Calculated properties

| formula | symmetry | case | method | remark | result | expt. |
|---|---|---|---|---|---|---|
| La2NiAgZn | P21/m, monoclinic | - | r2SCAN | - | NN Ni–Zn separation 2.48 Å; NN La–Ni separation 2.69 Å; NN Ag–Zn separation 2.74 Å | - |
| Ca2AuAs | Fm-3m | at 300 K | r2SCAN | - | median free path ℓ of the phonons that carry heat 3.2 nm; thermal-conductivity-weighted median phonon group velocity 2.0 km/s; median lifetime of heat-carrying phonons 2.0 ps | - |
| RbAuBr4 | P21/c | electrons | r2SCAN + SOC | The undoped crystal's own electrons and holes change the coefficient by 10 μV/K or more up to 10¹⁸ per cm³ at 900 K, and the second set's often at heavier doping and lower temperature too. Those values hang on the gap, and on giving electrons and holes the same relaxation time. r2SCAN usually makes a gap too narrow | thermopower S with 1e+18 carriers/cm³ at 300 K -718 μV K⁻¹; thermopower S with 1e+19 carriers/cm³ at 300 K -519 μV K⁻¹; thermopower S with 1e+20 carriers/cm³ at 300 K -320 μV K⁻¹; thermopower S with 1e+21 carriers/cm³ at 300 K -115 μV K⁻¹ | - |
| HgTl2PbBr4 | C2/m, monoclinic | - | PBEsol | without LO-TO splitting | top zone-centre optical mode 128 cm-1 | - |
| YCoNiB2 | I-4m2 | - | WC | - | cell volume per atom 11.4 Å3/atom | - |
| PdZr2Te4 | C2/m, monoclinic | - | r2SCAN+rVV10 | metallic, and in good metals electrons carry most of the heat | Pugh ratio (K/G) 2.01; P-wave velocity V_P 3.76 km/s; transverse elastic wave velocity v_t 2.06 km/s; average sound velocity 2.29 km/s; Debye temperature θ_D 230 K; glass limit of κ_lat 0.50 W/m·K | - |
| Ni3SnTe4 | C2/m, monoclinic | - | r2SCAN+rVV10 | - | cell volume per atom 21.1 Å3/atom | - |
| angelellite (Fe4O3(AsO4)2) | P-1 | - | HSE06 | - | optical permittivity ε_opt 4.46; refractive index 2.11; birefringence δ 0.162; sub-gap reflectivity R 0.128; α_el 24.4 Å³ per formula unit | refractive index = 2.2 (angelellite, at 589 nm) |